| compound | space group | theory | result |
|---|---|---|---|
| Rh₂FeSi | #139 | DFT-r2SCAN | C11 292 GPa; C12 239 GPa; C13 188 GPa; C33 337 GPa; C44 97.5 GPa; C66 156 GPa |
| MnN₄H₈Cl₂ | #12 | r2SCAN+rVV10 | C11 53.6 GPa; C12 18.5 GPa; C13 19.0 GPa; C22 40.0 GPa; C23 18.3 GPa; C33 62.3 GPa |
| CuTiF₆ | #2 | DFT-r2SCAN | C24 -10.7 GPa; C25 4.8 GPa; C26 -3.9 GPa; C34 14.7 GPa; C35 -5.0 GPa; C36 -4.0 GPa |
| Ni₄TiGeO₈ | #216 | r2SCAN+U | C11 296 GPa; C12 153 GPa; C44 87.2 GPa |
| BaTeSe₃ | #14 | r2SCAN+rVV10 | C12 15.7 GPa; C13 24.0 GPa; C22 55.8 GPa; C23 21.7 GPa; C33 47.9 GPa |
| MgAg₃Sn | #63 | DFT-r2SCAN | C44 29.4 GPa; C55 30.8 GPa; C66 28.6 GPa |
| La₆Sb₅As | #12 | r2SCAN+rVV10 | C46 18.9 GPa |
| Mg2NiPt | I4/mmm | DFT-r2SCAN | C11 188 GPa; C12 64.3 GPa; C13 105 GPa; C33 136 GPa; C44 88.0 GPa; C66 61.4 GPa |
| Ba₃B₆O₁₁(OH)₂ | #7 | DFT-r2SCAN | C11 196 GPa; C12 52.9 GPa; C13 53.0 GPa; C22 136 GPa; C23 49.4 GPa; C33 108 GPa |
| Ir2Ga | C2/m | DFT-r2SCAN | C46 10.5 GPa |
| YMgRh₂ | #123 | DFT-r2SCAN | C11 179 GPa; C12 81.1 GPa; C13 94.8 GPa; C33 174 GPa; C44 55.1 GPa; C66 63.4 GPa |
| Tl₂CaBr₄ | #55 | r2SCAN+rVV10 | C44 8.7 GPa; C55 13.0 GPa; C66 10.1 GPa |
| MoTe4Br | P-1 | r2SCAN+rVV10 | C44 8.9 GPa; C55 9.9 GPa; C66 10.6 GPa; C14 -0.8 GPa; C15 -0.2 GPa; C16 -0.2 GPa |
| C₅H₁₂CdCl₃N | #9 | r2SCAN+rVV10 and r2SCAN | C44 8.7 GPa; C55 9.7 GPa; C66 11.0 GPa; C15 -0.6 GPa; C25 -0.5 GPa; C35 -4.5 GPa |
| RhPtGe₂ | #11 | DFT-r2SCAN | C11 335 GPa; C12 127 GPa; C13 122 GPa; C22 241 GPa; C23 122 GPa; C33 242 GPa |
| Ag₄SF | #2 | DFT-r2SCAN | C44 16.6 GPa; C55 14.6 GPa; C66 14.2 GPa; C14 1.4 GPa; C15 -4.6 GPa; C16 1.1 GPa |
| Cu₂AsS₃ | #9 | DFT-r2SCAN | C11 112 GPa; C12 43.6 GPa; C13 32.4 GPa; C22 105 GPa; C23 48.3 GPa; C33 84.7 GPa |
| NbWB | #63 | DFT-r2SCAN | C44 164 GPa; C55 207 GPa; C66 178 GPa |
| Ba₂GaSnN | #11 | r2SCAN+rVV10 | C44 27.7 GPa; C55 22.6 GPa; C66 20.7 GPa; C15 4.7 GPa; C25 1.0 GPa; C35 6.9 GPa |
| ScOBr | #59 | r2SCAN+rVV10 | C11 147 GPa; C12 41.6 GPa; C13 12.2 GPa; C22 134 GPa; C23 13.4 GPa; C33 32.8 GPa |
| Ta₄MoRh | #123 | DFT-r2SCAN | C11 328 GPa; C12 217 GPa; C13 177 GPa; C33 325 GPa; C44 86.9 GPa; C66 84.6 GPa |
| Rb2BaO2 | P21/c | r2SCAN+rVV10 | C46 -0.3 GPa |
| LiSrAs | #62 | DFT-r2SCAN | C44 42.5 GPa; C55 30.9 GPa; C66 39.5 GPa |
| Co₃(C₂O₄)(SeO₃)₂ | #12 | r2SCAN+U | C46 0.4 GPa |